Computed values

We ran r²SCAN on neutral Ti on the Zr site in ZrTiNb$_2$N$_4$ (P3m1, no. 156) (periodic cell with 32 atoms) and found that its mean outward shift of the defect site's first shell of neighbours is -0.050 Å and its largest shift of a host atom is 0.050 Å.

When a neutral vacant Ge site (site 2 of 2) in Si$_3$CGe$_2$ (P3m1, no. 156) (periodic cell with 24 atoms) is calculated with PBEsol, the mean outward shift of the defect site's first shell of neighbours is -0.509 Å and the largest shift of a host atom is 0.574 Å.

We ran r²SCAN on a neutral vacant Ti site (3-fold site) in Ti$_3$Ta$_2$Al$_2$C$_3$ (R$\bar{3}$m, no. 166) (periodic cell with 40 atoms) and found that its mean outward shift of the defect site's first shell of neighbours is 0.061 Å and its largest shift of a host atom is 0.061 Å.

When neutral Ga on the Al site in EuGa$_2$Al$_2$ (I4/mmm, no. 139) (periodic cell with 25 atoms) is calculated with PBEsol, the mean outward shift of the defect site's first shell of neighbours is -0.001 Å and the largest shift of a host atom is 0.026 Å.